## CN|Ge1Si1|H at +0.7% strain with 25×10¹² electrons per cm²
Quantum ESPRESSO (PBE, charged gate) results
electric-field-induced band gap shift: 43 meV

## fcc K
WC results
density of states within about 0.2 eV of the Fermi energy: 0.761 states/eV per atom
avg. Fermi velocity v_F: 8.116 10⁵ m/s

## TlLiSe2 (I-42d, #122)
PET-OMAD-S (machine-learned potential) results
c44: 17.17 GPa
isotropic Poisson ratio (VRH): 0.324
polycrystalline longitudinal elastic wave velocity v_l: 2.833 km s⁻¹
polycrystalline shear wave velocity: 1.447 km s⁻¹
elastic Debye temperature θ_D: 161.4 K

## Hg2MoO4 (P2/c)
r2SCAN+D4 results
ρ_calc: 7.01 g/cm³

## Al2Zr4CN (P-3m1, #164)
r2SCAN results
average volume per atom: 16.9 Å3/atom

## PdSi (P213)
PBEsol results
ρ_calc: 7.933 g/cm³
avg. NN distance r_NN: 2.560 angstrom
unit-cell edge length a: 4.829 angstrom
mean Pd-site bond distance (CN = 7): 2.583 angstrom
measured: PdSi (MnP type, Pnma): density = 7.76 g/cm³

## MnSO3·H2O (C2, #5)
r2SCAN+U results
highest magnetic moment on any atom: 4.25 Bohr magnetons
magnetic polarization J: 0.00 T
energy gain of the FM state over the most stable alternative spin configuration: -6 meV per magnetic atom

## Sr2BN2I (P63/mmc)
r2SCAN+rVV10 results
formation energy from the elements: -1.50 eV per atom

## C15 Ni2Ca (Fd-3m, #227)
r2SCAN results
electrical resistivity at 300 K: 24.7 μΩ cm

## C-doped Al34Ga12In2N48
Our DFT code (r2SCAN, Freysoldt) results
(+/−) level depth: 0.654 eV
effective Hubbard U of the defect: 0.201 eV

## MgDyLaBaSeS4 (Cmc21, #36)
PBE results
ρ_calc: 4.89 g/cm³

## Nb6AlSn (Pm-3)
r2SCAN results
integrated solar absorptance A_sol of an optically flat surface: 38 %
−ε_1/ε_2 at 800 nm: 0.16
optical reflectivity at a wavelength of 800 nm: 62 %
light transmittance τ_v of a layer of thickness 10 nm under daylight illumination: 18 %
difference in %R between polarizations (λ = 800 nm): 0 points
E_p,mid/E_p,max of the three principal plasma energies: 1

## CaSiB (P-6m2, #187)
r2SCAN, for the best-conducting or the mean polarisation results
remark: above a zero of ε1 at 1.47 eV that is too damped to count
energy of the first plasmon for the polarisation of highest conductivity or averaged over polarisations: 15.75 eV

## Mn2SrSb2 (I41md, #109)
HSE06 results
calculated band gap: 1.12 eV

## AlCo (P4/mmm, #123), constrained to the TaAl lattice
PBEsol results
avg. NN distance r_NN: 2.805 angstrom
mean Co-site bond distance (CN = 12): 2.851 angstrom

## Sn2ThSr2As4 (P-3m1, #164)
r2SCAN+rVV10 results
magnetic moment per atom: 0.00 μ_B/atom